Ni<sub>3</sub>PtCu<sub>4</sub> in #10 / GGA-PBEsol / volume of the unit cell (Z = 1): 91.92 Å³
TiWGe<sub>2</sub>Si<sub>2</sub> in #5 / PET-MAD-S 1.6 (machine-learned potential) / unit cell volume (Z = 2): 173.0 Å³
Na3GaTe4 in I-42m / PET-OMat-S (machine-learned potential) (remark: doubtful: it relaxed to a cell whose proportions differ from the given one's by over 8%) / volume of the unit cell: 639.2 Å³ / number of atoms in the cell: 16
WMo<sub>3</sub>Se<sub>2</sub>Te<sub>6</sub> in #156 / rev-vdW-DF2 / cell volume: 288.9 Å³ / number of formula units Z: 1
CeRhPb in P-62m / r²SCAN / volume of the unit cell: 207.5 Å³ / number of atoms in the cell: 9 / volume per atom: 23.05 Å³
In2Ga2Se3S in Fmm2 / GGA-PBEsol / cell volume: 768.0 Å³ / number of formula units Z: 4 / volume per atom: 24.00 Å³
ordered AlP<sub>0.5</sub>As<sub>0.5</sub> in #160 / r2SCAN+D3(BJ) / volume of the unit cell (hexagonal axes, 12 atoms): 257.5 Å³ / volume per atom: 21.46 Å³
C<sub>20</sub>H<sub>10</sub>Br<sub>8</sub>O<sub>4</sub> in #2 / rVV10 / cell volume: 588.0 Å³ / number of formula units Z: 1 / volume per atom: 14.00 Å³
HfS2 in Pa-3 / PET-MAD-S 1.6+D3(BJ) (machine-learned potential) / conventional cell volume (Z = 4): 244.0 Å³ / volume per atom: 20.34 Å³
Fe3Co4Ge2 in P-3m1 / r²SCAN / unit cell volume: 104.4 Å³ / number of atoms in the cell: 9
YPdPb in #189 / BEEF-vdW / unit-cell volume: 212.7 Å³ / number of formula units Z: 3
Sc<sub>2</sub>Y<sub>2</sub>GaN<sub>5</sub> in #166 / PET-OMat-S (machine-learned potential) / unit cell volume (hexagonal axes): 373.1 Å³ / number of formula units Z: 3
FeCoNi<sub>2</sub>Si<sub>8</sub> in #99 / GFN1-xTB (tight binding) / cell volume V: 172.1 Å³ / number of formula units Z: 1
Ta<sub>3</sub>Ni in #223 / LDA / unit-cell volume (Z = 2): 125.4 Å³ / volume per atom: 15.67 Å³
Si2CGe in Pm / GFN1-xTB (tight binding) / unit cell volume: 134.0 Å³ / number of formula units Z: 2
TaMo<sub>2</sub> in #123 / HSE06 / volume of the unit cell (6 atoms): 96.84 Å³
NaAgPdSe<sub>2</sub> in #12 / r²SCAN / cell volume V (20 atoms): 473.2 Å³
In<sub>6</sub>SbAs<sub>2</sub>P<sub>3</sub> in #157 / WC / unit cell volume: 337.4 Å³ / number of formula units Z: 1 / volume per atom: 28.12 Å³
Ti3Zn6Si2Ge in C2/m / HSE06 / unit-cell volume (Z = 2): 346.2 Å³ / volume per atom: 14.42 Å³
HfTi<sub>4</sub>N<sub>4</sub> in #15 / r²SCAN / cell volume V (Z = 4): 397.8 Å³ / volume per atom: 11.05 Å³
Ca3Pt4Ga4 in I-43m / r²SCAN / volume of the unit cell: 456.3 Å³ / number of atoms in the cell: 22
NaAuTe<sub>4</sub> in #14 / r2SCAN+rVV10 / unit-cell volume (Z = 2): 372.2 Å³
ZnInGaTeS<sub>3</sub> in #1 / GGA-PBEsol / volume of the conventional unit cell: 169.5 Å³ / number of formula units Z: 1 / volume per atom: 24.21 Å³
Fe<sub>3</sub>In<sub>4</sub> in #12 / PET-OMat-S (machine-learned potential) / volume of the conventional unit cell: 273.4 Å³ / number of atoms in the cell: 14